{"compound": "KSc2F7", "space_group": "Cmmm", "method": "LDA", "volume of the unit cell [Å³]": 264.0, "number of atoms in the cell": 20}
{"compound": "Cr3Al2C2", "space_group": "Cmmm", "method": "PET-OMat-S (machine-learned potential)", "remark": "not the ground state", "volume of the unit cell (Z = 2) [Å³]": 157.2}
{"compound": "NiPd7Al8", "space_group": "Cm", "method": "SG4", "volume of the unit cell [Å³]": 471.8, "number of atoms in the cell": 32, "volume per atom [Å³]": 14.74}
{"compound": "NbWS2Te2", "space_group": "Cm", "method": "r2SCAN+D3(BJ)", "volume of the unit cell (12 atoms) [Å³]": 263.1}